Simulation summary

DFT-r2SCAN predicts that Y₆GeTe₂S₃ (space group C2/m) has an ε2 at 3 eV excluding the intraband (Drude) term of 6.1 and an ε2 at 5 eV excluding the intraband (Drude) term of 6.8.
DFT-r2SCAN predicts that Hf₆C₅ (space group C2/m) has an ε2 at 3 eV excluding the intraband (Drude) term of 12 and an ε2 at 5 eV excluding the intraband (Drude) term of 7.3.
DFT-r2SCAN predicts that Pd₆In₂Te (space group P-62m) has an ε2 at 0.5 eV excluding the intraband (Drude) term of 51, an ε2 at 0.75 eV excluding the intraband (Drude) term of 43, an ε2 at 1 eV excluding the intraband (Drude) term of 46, an ε2 at 1.25 eV excluding the intraband (Drude) term of 39, an ε2 at 1.5 eV excluding the intraband (Drude) term of 28 and an ε2 at 2 eV excluding the intraband (Drude) term of 22.
DFT-r2SCAN predicts that Ti₅Ir₆Zn (space group Immm) has an ε2 at 3 eV excluding the intraband (Drude) term of 26 and an ε2 at 5 eV excluding the intraband (Drude) term of 13.